| Compound | Space group | System | Theory | Remark | Result | observed |
|---|---|---|---|---|---|---|
| C12H8AgN5O3 | C2 | at 1.5 GPa | r2SCAN+D3(BJ) | - | d_max from H to its first coordination shell 1.081 Å; volume change -7.725 % | - |
| BIr2MgRh | P4/mmm | - | r²SCAN | - | bare intraband plasma frequency ħω_p 4.66 eV; smallest eigenvalue of the unscreened plasma frequency tensor 4.61 eV; lowest plasmon frequency 16.16 eV; solar energy absorption of an opaque layer 45 %; daylight transmittance of a 10 nm film 18 %; hyperbolic spectral bandwidth Δ(ħω) 0.00 eV | - |
| ordered Ga0.5Al0.5Te | R3m | (11-20) surface | r²SCAN | - | E_surf 0.57 J/m² | - |
| AlFeHfPd | F-43m | - | r²SCAN | - | CIELAB lightness 73; a* (CIELAB colour) -3; b* 5; CIELAB chroma C* 5 | - |
| PuOF | P4/nmm | - | r²SCAN | - | E above hull 0.0 meV/atom; atomization energy per atom 6.15 eV/atom; theoretical density 10.25 g/cm3; DFT+SOC formation energy -3.803 eV/atom | PuOF (tetragonal): density = 9.76 g/cm³ (293 K) |
| Al8Cr4Lu | I4/mmm | - | r²SCAN | - | average atomic basin volume of lutetium from Bader analysis 15.8 Å^3; average atomic basin volume of chromium from Bader analysis 16.8 Å^3; average atomic basin volume of aluminum from Bader analysis 15.6 Å^3 | - |
| CNZr2 | P4/mmm | - | r²SCAN | - | shear modulus μ 184 GPa; tensile modulus 443 GPa | - |
| Ag2F6Se | P4_2/mnm | - | r²SCAN | - | zz component of the Ag electric-field-gradient tensor in its principal axis system -1.88 ×10²¹ V/m²; EFG asymmetry parameter η at the Ag site 0.70; zz component of the Se electric-field-gradient tensor in its principal axis system -0.53 ×10²¹ V/m²; EFG asymmetry parameter η at the Se site 0.34 | - |
| Al4Ca2NiPt3 | P-4m2 | - | r²SCAN | - | intensity reflection coefficient at 450 nm 60 %; intensity reflection coefficient at 550 nm 64 %; intensity reflection coefficient at 633 nm 66 %; intensity reflection coefficient at 650 nm 68 % | - |
| Zn8Zr7TiN16 | Pm | - | r²SCAN | - | static dielectric constant ε0 14.1 | - |
| MgPb5SSe5 | P2/m | - | HSE | - | frequency of the lowest Γ-point optical mode (negative values denote imaginary frequencies) 15.18 cm⁻¹ | - |
| GaIn2P3 | P3m1 | biaxially strained by -0.75% in the (0001) plane | GW (G0W0@PBE) | - | calculated electronic band gap 1.15 eV | - |
| CrGaO8Pt2 | Cmmm | calculated at 300 K | r²SCAN | - | median vg (heat carriers, highest-κ direction) 3.3 km/s; κ-weighted median phonon lifetime for transport along the most conductive direction 19 ps | - |
| Fe2IrPt | P4/mmm | - | r²SCAN | - | real part of the relative permittivity at 633 nm 6.3; imaginary part of the dielectric function at 633 nm 41 | - |
| G-phase Ni16Si7Ta6 | - | - | r²SCAN | - | PDOS(EF) of tantalum 5d orbitals per eV per atom of Ta 0.80; PDOS(EF) of nickel 3d orbitals per eV per atom of Ni 0.60; PDOS(EF) of silicon 3p orbitals per eV per atom of Si 0.22 | - |
| YSeF | P21/m | holes | r2SCAN+SOC | - | thermoelectric power at 900 K and a carrier density of 1e+18 cm⁻³ 613 μV/K; thermoelectric power at 900 K and a carrier density of 1e+19 cm⁻³ 416 μV/K; thermoelectric power at 900 K and a carrier density of 1e+20 cm⁻³ 225 μV/K; thermoelectric power at 900 K and a carrier density of 1e+21 cm⁻³ 88 μV/K | - |
| SrEuMgWO6 | F-43m | - | r²SCAN | - | saturation magnetization 0.66 T | - |
| trigonal F6GeK2 | - | Al_Ge | r2SCAN with HSE06 band edges | further charges may be stable | (−/0) thermodynamic transition level above the valence band edge 3.64 eV; (−/0) thermodynamic transition level below the conduction band edge 5.10 eV | - |
| C6H10Cu2N20 | P2_1/c | - | r2SCAN+rVV10 | - | electron density-of-states effective mass 17 m_e; Nc at 300 K 1.7e+21 cm^-3; energy separation to the next conduction band of the same spin 0.00 eV; effective mass of a hole (m*h) 1.8 m_e; effective hole mass for density of states calculations 4.5 m_e; valence band effective density of states Nv at 300 K 2.4e+20 cm^-3 | - |
| NbCuGe2 | P4/nmm | - | r²SCAN | - | shortest Cu–Ge distance 2.46 Å; Ge–Ge nearest-neighbor distance 2.60 Å; shortest Nb–Ge distance 2.72 Å | - |
| Ca6S5 | C2/m | - | r2SCAN+rVV10 | - | calcium phonon band centre 181 cm⁻¹; sulfur phonon band centre 216 cm⁻¹ | - |
| Ga2S2Se2Zn | P1 | - | r²SCAN | without LO-TO splitting | highest phonon wavenumber at q = 0 (without LO–TO splitting) 347 cm⁻¹ | - |
| LaNiO2 | P4/mmm | - | MN15-L | doubtful | magnetic moment per atom 0.17 μB/atom | - |
| AlZr3 | P-6m2 | - | HISS+SOC | - | density of states within about 0.2 eV of the Fermi energy 0.627 states/eV per atom; average Fermi velocity 4.392 10⁵ m/s | - |